Compound & Symmetry & Method & Result \\
\hline
LaSc5In3 & P-62m & r2SCAN meta-GGA & avg. Bader vol. (La) 26.2 Å3; avg. Bader vol. (Sc) 14.9 Å3; avg. Bader vol. (In) 40.0 Å3 \\
NiPd$_{2}$Sb$_{6}$ & P$\bar{3}$1m, trigonal & r2SCAN meta-GGA & avg. Bader vol. (Ni) 15.3 Å3; avg. Bader vol. (Pd) 19.5 Å3; avg. Bader vol. (Sb) 25.7 Å3 \\
Sc$_{2}$AsTe & R3m, rhombohedral & r2SCAN meta-GGA & avg. Bader vol. (Sc) 12.0 Å3; avg. Bader vol. (As) 31.1 Å3; avg. Bader vol. (Te) 36.8 Å3 \\
Ta$_{2}$NbMo & Fm$\bar{3}$m, cubic & r2SCAN meta-GGA & avg. Bader vol. (Ta) 17.0 Å3; avg. Bader vol. (Nb) 16.3 Å3; avg. Bader vol. (Mo) 18.8 Å3 \\
La3Mn2Si2N3 & I4/mmm & r2SCAN meta-GGA & avg. Bader vol. (La) 20.0 Å3; avg. Bader vol. (Mn) 13.6 Å3; avg. Bader vol. (Si) 15.2 Å3; avg. Bader vol. (N) 16.4 Å3 \\
SrTi$_{3}$Bi$_{4}$ & Fmmm, orthorhombic & r2SCAN+rVV10 & avg. Bader vol. (Sr) 20.2 Å3; avg. Bader vol. (Ti) 13.3 Å3; avg. Bader vol. (Bi) 34.8 Å3 \\
Li$_{6}$PS$_{5}$At & Cc, monoclinic & r2SCAN meta-GGA & avg. Bader vol. (Li) 3.9 Å3; avg. Bader vol. (P) 10.2 Å3; avg. Bader vol. (S) 35.2 Å3; avg. Bader vol. (At) 57.4 Å3 \\
Sc$_{3}$Ag$_{8}$ & C2/m, monoclinic & r2SCAN meta-GGA & avg. Bader vol. (Sc) 11.4 Å3; avg. Bader vol. (Ag) 20.7 Å3 \\
V$_{2}$Rh$_{3}$Cu & Cmmm, orthorhombic & r2SCAN meta-GGA & avg. Bader vol. (V) 9.5 Å3; avg. Bader vol. (Rh) 16.4 Å3; avg. Bader vol. (Cu) 11.2 Å3 \\
KBS2 & R-3c & r2SCAN meta-GGA & avg. Bader vol. (K) 22.1 Å3; avg. Bader vol. (B) 4.7 Å3; avg. Bader vol. (S) 36.4 Å3 \\
AuMg$_3$N & Pm-3m & r2SCAN meta-GGA & avg. Bader vol. (Mg) 5.7 Å3; avg. Bader vol. (Au) 39.5 Å3; avg. Bader vol. (N) 19.3 Å3 \\
Y$_{2}$CuZn$_{16}$ & R3m, rhombohedral & r2SCAN meta-GGA & avg. Bader vol. (Y) 16.3 Å3; avg. Bader vol. (Cu) 14.7 Å3; avg. Bader vol. (Zn) 15.2 Å3 \\
CaPtGe & Pnma & r2SCAN meta-GGA & avg. Bader vol. (Ca) 12.9 Å3; avg. Bader vol. (Pt) 26.9 Å3; avg. Bader vol. (Ge) 19.0 Å3 \\
BaAl$_{3}$Br$_{12}$ & R3c, rhombohedral & r2SCAN+rVV10 & avg. Bader vol. (Ba) 26.5 Å3; avg. Bader vol. (Al) 5.3 Å3; avg. Bader vol. (Br) 41.1 Å3 \\
Y6GeSe5 & C2/m & r2SCAN meta-GGA & avg. Bader vol. (Y) 16.2 Å3; avg. Bader vol. (Ge) 34.0 Å3; avg. Bader vol. (Se) 32.1 Å3 \\
C13H12Cl2N4OS & P-1 & r2SCAN+rVV10 & avg. Bader vol. (C) 8.8 Å3; avg. Bader vol. (H) 6.0 Å3; avg. Bader vol. (O) 16.9 Å3; avg. Bader vol. (N) 13.0 Å3; avg. Bader vol. (S) 26.0 Å3; avg. Bader vol. (Cl) 29.6 Å3 \\